Simulation summary

hcp Ag, uniaxially strained by +2% along [1-100]
functional: EAM (force field)
min. optical phonon freq. at Γ (imag. as negative): 76.42 cm⁻¹

orthorhombic AgMoO2(AsO4) [Pca21]
functional: r²SCANh
calculated direct band gap: 2.75 eV
ρ: 4.99 g cm⁻³